First-principles data

HfNbCN in P4/mmm, no. 123 / DFT-PBE / magnetic moment: 0.00 μB per formula unit
LiCr₂O₄ in Fd3̄m, no. 227 / DFT-PBEsol / magnetic moment: 5.00 μB per formula unit
CsNd₁₂Co₁₂Si₁₂ in Cmmm, no. 65 / r²SCAN+rVV10 (remark: 4f moments left out; the magnetic order is undecided) / magnetic moment: 0.00 μB per formula unit
Cs₁₂Pb₁₁BeBr₂₄Cl₁₂ in P1, no. 1 / DFT-r2SCAN / magnetic moment: 0.00 μB per formula unit
LaIrH₂ in Cmcm, no. 63 / DFT-r2SCAN / magnetic moment: 0.00 μB per formula unit
Sr₂MnRhO₆ in P2₁/c, no. 14 / DFT-r2SCAN / magnetic moment: 4.0 μB per formula unit
MnFe₂NiGe₂ in P3̄m1, no. 164 / DFT-r2SCAN / magnetic moment: 6.88 μB per formula unit
Ca₃Co₂Ge₃O₁₂ in Ia3̄d, no. 230 / r²SCAN+U / magnetic moment: 0.00 μB per formula unit
Ru2WO6 in Pna21 / r²SCAN+U / magnetic moment: 0.00 μB per formula unit
Rh₄SbTe₃ in P6̄m2, no. 187 / DFT-r2SCAN / magnetic moment: 0.00 μB per formula unit
BaAl₂Ti₂O₈ in C2/c, no. 15 / DFT-r2SCAN / magnetic moment: 0.00 μB per formula unit
Li2Be2SiS5 in P1 / DFT-HSE06 / magnetic moment: 0.00 μB per formula unit
Ca₃TeO₆ in R3̄, no. 148 / DFT-r2SCAN / magnetic moment: 0.00 μB per formula unit
CsLiNbCl₆ in P3̄1c, no. 163 / r²SCAN+rVV10 / magnetic moment: 1.00 μB per formula unit
FeCo2CuN in P4/mmm / DFT-r2SCAN / magnetic moment: 5.83 μB per formula unit
Ce₄IrSeS₂ in P2/m, no. 10 / PBEsol+SOC (remark: another spin order may be lower) / magnetic moment: 1.68 μB per formula unit